Simulation summary

- Ba2Fe2O5 in P21: r²SCAN+U unit cell volume 274.1 Å³, number of formula units Z 2
- BaPbTaNbO6 in #139: MACE-MPA-0 (machine-learned potential) unit cell volume (40 atoms) 563.8 Å³, volume per atom 14.10 Å³
- Hf2TaAl in #123: DFT (r2SCAN) unit cell volume (4 atoms) 77.04 Å³
- CaSnO2 in #160: PET-MAD-S 1.6 (machine-learned potential) unit cell volume (hexagonal axes, 12 atoms) 202.0 Å³
- Co2PtNi5 in #123: PET-OMat-S (machine-learned potential) unit cell volume 91.78 Å³, number of formula units Z 1, volume per atom 11.47 Å³
- Hg4SSe2Te in #115: MACE-MPA-0+D3(BJ) (machine-learned potential) unit cell volume 240.9 Å³, number of atoms in the cell 8
- TlGeTe2 in #12: r²SCAN+rVV10 unit cell volume (16 atoms) 554.2 Å³, volume per atom 34.64 Å³
- SrMg3O4 in #221: DFT (LDA) unit cell volume 91.89 Å³, number of atoms in the cell 8
- ordered AlP0.6Sb0.4 in #160: DFT-PBE unit cell volume (hexagonal axes, 30 atoms) 729.9 Å³, volume per atom 24.33 Å³
- HfTaNbN3 in #156: DFT-PBEsol unit cell volume (Z = 1) 64.54 Å³
- KYTe2 in #166: PET-OMAD-S (machine-learned potential) unit cell volume (hexagonal axes) 410.1 Å³, number of formula units Z 3
- HfTiSi2 in #26: DFT (r2SCAN) unit cell volume 127.4 Å³, number of formula units Z 2
- Li2NpO3 in Cmmm: DFT (r2SCAN) unit cell volume (Z = 2) 150.2 Å³
- ZrRuCoAl in Imm2: HISS unit cell volume 114.1 Å³, number of formula units Z 2
- YTiNO2 in I212121: DFT (r2SCAN) unit cell volume 230.2 Å³, number of atoms in the cell 20
- YPt3Ge in #99: DFT (r2SCAN) unit cell volume 93.20 Å³, number of formula units Z 1
- CaIrN in #123: r²SCAN+rVV10 unit cell volume 48.54 Å³, number of formula units Z 1
- CaSi7As2 in #38: DFT (r2SCAN) unit cell volume (20 atoms) 430.6 Å³, volume per atom 21.53 Å³
- TaV3CN3 in P4mm: PET-OMat-S (machine-learned potential) unit cell volume (Z = 1) 76.09 Å³
- TiMo3 in Immm: HSE03 unit cell volume (16 atoms) 246.3 Å³
- InB3P4 in #8: MS1 unit cell volume 307.6 Å³, number of atoms in the cell 16
- LaNi2Mg in #166: hybrid DFT (HSE06) unit cell volume (hexagonal axes) 233.4 Å³, number of formula units Z 3
- rock salt SiC: DFT-PBEsol unit cell volume 65.59 Å³, number of atoms in the cell 8
- alpha-AlF3 in R-3c: DFT-PBEsol unit cell volume (hexagonal axes) 265.0 Å³, number of formula units Z 6
- AgAsO3 in R-3: r²SCAN+rVV10 unit cell volume (hexagonal axes) 354.0 Å³, number of formula units Z 6
- Co7Sn in #225: DFT (r2SCAN) unit cell volume 386.6 Å³, number of atoms in the cell 32
- BaPd3Cu2 in #191: DFT (r2SCAN) unit cell volume (Z = 1) 108.8 Å³
- Ni2In-type SrF2: DFT (r2SCAN) unit cell volume (6 atoms) 83.90 Å³, volume per atom 13.98 Å³
- Cs2RuO4 in #62: DFT (r2SCAN) unit cell volume (28 atoms) 633.9 Å³
- HgSe in Pmmn: N12 unit cell volume (12 atoms) 389.8 Å³, volume per atom 32.48 Å³
- TiPtZn2 in Fm-3m: DFT (r2SCAN) unit cell volume 229.6 Å³, number of atoms in the cell 16
- LaCuOS in #129: DFT (r2SCAN) unit cell volume 135.2 Å³, number of atoms in the cell 8